First-principles data

ZnLi3 (P-6m2, no. 187)
functional: HSE12s
unit cell volume (4 atoms): 70.42 Å³

gamma-germanium nitride
functional: DFT (PBEsol)
unit cell volume (Z = 8): 557.4 Å³

Sc6PN2S3 (C2/m, no. 12)
functional: r2SCAN meta-GGA
unit cell volume (24 atoms): 376.8 Å³

Pt2MgPa (Fm-3m, no. 225)
functional: r2SCAN meta-GGA
unit cell volume: 310.6 Å³
number of atoms in the cell: 16

Ga4InAlP4As2 (Cm, no. 8)
functional: GFN1-xTB (tight binding)
unit cell volume (24 atoms): 550.1 Å³

PbLi2GeS4 (P4122, no. 91)
functional: r2SCAN meta-GGA
unit cell volume: 617.6 Å³
number of formula units Z: 4

GaPtSe (Pmn21, no. 31)
functional: r2SCAN meta-GGA
unit cell volume (Z = 2): 115.1 Å³

ZrOTe (P-4m2, no. 115)
functional: DFT (PBEsol)
unit cell volume (Z = 2): 138.4 Å³

GaCo6Fe (P-6m2, no. 187)
functional: r2SCAN meta-GGA
unit cell volume: 89.60 Å³
number of formula units Z: 1

MnFeGe2 (C2/m)
functional: r2SCAN meta-GGA
unit cell volume: 234.6 Å³
number of atoms in the cell: 16

AuAgMg6 (P-6m2, no. 187)
functional: r2SCAN meta-GGA
unit cell volume (8 atoms): 154.7 Å³
volume per atom: 19.34 Å³

MgB2GeN4 (I-42m, no. 121)
functional: DFT (PBEsol)
unit cell volume: 135.3 Å³
number of atoms in the cell: 16
volume per atom: 8.456 Å³